DFT results

r2SCAN+rVV10 gives C6H14CuN8O10 (P-1) a magnetic moment of 0.00 μB/formula unit. r2SCAN gives tetragonal La₂Ru₂Al (P4/mbm, tetragonal) a total magnetic moment per formula unit of 0.00 μB. r2SCAN+rVV10 gives orthorhombic DyWB₄ (Pbam, orthorhombic) (remark: 4f moments left out) a net magnetic moment of 0.00 μB per formula unit. r2SCAN gives YRu2B2 (Fddd) a magnetic moment of 0.00 μB/formula unit. r2SCAN predicts that tetragonal YHO (P4/nmm, tetragonal) has a total magnetic moment of 0.00 μB per formula unit. r2SCAN+rVV10 predicts that orthorhombic La₂VTe₄ (Imma, orthorhombic) has a magnetic moment of 0.00 μB/formula unit. r2SCAN+rVV10 gives orthorhombic Al₂HfTe₅ (Pnma, orthorhombic) a total magnetic moment per formula unit of 0.00 μB. MS1 predicts that EuVO4 (I41/a) has a total spin moment per formula unit of 6.0 μB.